Calculated properties

r2SCAN meta-GGA run on orthorhombic YNi2In5 in #71 finished: yttrium 4d occupation number per atom = 1.9, DOS-weighted average of E − EF over occupied Y 4d states = -2.13 eV, nickel 3d occupation number per atom = 9.0, DOS-weighted average of E − EF over occupied Ni 3d states = -1.84 eV, indium 5s occupation number per atom = 1.1, DOS-weighted average of E − EF over occupied In 5s states = -6.10 eV
r2SCAN meta-GGA run on hexagonal BaCuZn in #194 finished: barium 5p occupation number per atom = 6.0, DOS-weighted average of E − EF over occupied Ba 5p states = -13.94 eV, copper 3d occupation number per atom = 9.9, DOS-weighted average of E − EF over occupied Cu 3d states = -2.92 eV, zinc 3d occupation number per atom = 10, DOS-weighted average of E − EF over occupied Zn 3d states = -7.48 eV
r2SCAN meta-GGA run on monoclinic BaSc2Ge3O10 in #11 finished: barium 5p occupation number per atom = 5.9, barycentre of the filled part of the Ba 5p band referenced to the valence band edge Ev = -10.00 eV, scandium 3d occupation number per atom = 1.1, barycentre of the filled part of the Sc 3d band referenced to the valence band edge Ev = -2.39 eV, germanium 4s occupation number per atom = 0.5, barycentre of the filled part of the Ge 4s band referenced to the valence band edge Ev = -6.76 eV
r²SCAN+rVV10 run on monoclinic KPb2Br5 in #14 finished: potassium 3p occupation number per atom = 6.0, barycentre of the filled part of the K 3p band referenced to the valence band edge Ev = -12.40 eV, lead 6s occupation number per atom = 2.0, barycentre of the filled part of the Pb 6s band referenced to the valence band edge Ev = -6.44 eV, lead 6p occupation number per atom = 1.4, bromine 4p occupation number per atom = 5.5
r2SCAN meta-GGA run on orthorhombic Ag2Se in #62 finished: silver 4d occupation number per atom = 9.9, barycentre of the filled part of the Ag 4d band referenced to the valence band edge Ev = -4.09 eV, selenium 4p occupation number per atom = 4.9, barycentre of the filled part of the Se 4p band referenced to the valence band edge Ev = -3.12 eV
r2SCAN meta-GGA run on hexagonal La3IrIn3Sn2 in #189 finished: indium 5s occupation number per atom = 1.1, DOS-weighted average of E − EF over occupied In 5s states = -6.05 eV, indium 5p occupation number per atom = 2.0, DOS-weighted average of E − EF over occupied In 5p states = -3.10 eV, tin 5s occupation number per atom = 1.3, DOS-weighted average of E − EF over occupied Sn 5s states = -7.62 eV
r2SCAN meta-GGA run on orthorhombic ErMnGe in #62 finished: germanium 4p occupation number per atom = 3.4, DOS-weighted average of E − EF over occupied Ge 4p states = -2.81 eV
r2SCAN meta-GGA run on orthorhombic Sc4CuGa3 in #25 finished: gallium 4p occupation number per atom = 2.6, DOS-weighted average of E − EF over occupied Ga 4p states = -2.39 eV